* rock-salt strontium oxide, Li interstitial defect (Li_i): r²SCAN with HSE06 band edges transition level below conduction band (+1/0) 0.02 eV
* Sc(TeO3)F [Pnna], V on Sc's site, site 4d at 0.07 0.25 0.25: r²SCAN with HSE06 band edges transition level below conduction band (+2/+1) 4.32 eV, transition level above valence band (+1/0) 1.73 eV, transition level below conduction band (+1/0) 2.86 eV, transition level above valence band (0/-1) 3.31 eV, transition level below conduction band (0/-1) 1.28 eV
* Y4N2S3 [Pnnm], N on S's site, site 2a at 0 0 0: r²SCAN with HSE06 band edges transition level below conduction band (+3/+2) 1.91 eV, transition level above valence band (+2/+1) 0.87 eV, transition level below conduction band (+2/+1) 1.26 eV, transition level above valence band (+1/-1) 0.93 eV, transition level below conduction band (+1/-1) 1.19 eV
* Ba4TiN4 (barium titanium nitride) [P-1, triclinic], Ta at the Ti position (Ta_Ti): r²SCAN with HSE06 band edges (remark: further charges may be stable) transition level below conduction band (+1/0) 0.02 eV
* zinc-blende silicon carbide, Ag interstitial defect (Ag_i): r²SCAN with HSE06 band edges (remark: further charges may be stable) transition level below conduction band (+1/0) 0.04 eV
* Rb2GeS3 [C2/m, monoclinic], Ge vacancy defect (Vac_Ge): HSE06 transition level below conduction band (+2/+1) 2.74 eV, transition level above valence band (+1/0) 0.76 eV, transition level below conduction band (+1/0) 2.63 eV, transition level above valence band (0/-2) 2.85 eV, transition level below conduction band (0/-2) 0.54 eV
* lithium hexafluorohafnate [P-31m, trigonal], O at the F position (O_F): r²SCAN with HSE06 band edges transition level below conduction band (+2/+1) 8.85 eV, transition level above valence band (+1/0) 2.29 eV, transition level below conduction band (+1/0) 7.62 eV, transition level above valence band (0/-1) 4.44 eV, transition level below conduction band (0/-1) 5.46 eV
* Cd2OSe [I-42d, tetragonal], O self-interstitial (O_i): r²SCAN with HSE06 band edges transition level below conduction band (+2/+1) 0.76 eV, transition level above valence band (+1/0) 0.30 eV, transition level below conduction band (+1/0) 0.54 eV
* silicon oxide phosphate [R-3, rhombohedral], Si self-interstitial (Si_i): r²SCAN with HSE06 band edges transition level below conduction band (+4/+2) 7.38 eV, transition level above valence band (+2/0) 3.98 eV, transition level below conduction band (+2/0) 3.87 eV, transition level above valence band (0/-1) 5.99 eV, transition level below conduction band (0/-1) 1.85 eV
* α-quartz SiO2 [P3221], interstitial N: r²SCAN with HSE06 band edges (remark: further charges may be stable) transition level below conduction band (+3/+2) 7.14 eV, transition level below conduction band (+2/+1) 6.97 eV, transition level above valence band (+1/0) 2.21 eV, transition level below conduction band (+1/0) 5.56 eV, transition level above valence band (0/-1) 4.73 eV, transition level below conduction band (0/-1) 3.05 eV
* ordered Mg0.4Cd0.6Se [I-4m2, tetragonal], Cd self-interstitial (Cd_i): r²SCAN+rVV10 with HSE06 band edges (remark: further charges may be stable) transition level below conduction band (+2/+1) 0.17 eV, transition level above valence band (+1/0) 2.22 eV, transition level below conduction band (+1/0) 0.04 eV
* scheelite-type calcium selenate, O self-interstitial (O_i): r²SCAN with HSE06 band edges transition level below conduction band (+2/+1) 4.40 eV, transition level above valence band (+1/0) 1.80 eV, transition level below conduction band (+1/0) 3.98 eV, transition level above valence band (0/-2) 3.70 eV, transition level below conduction band (0/-2) 2.08 eV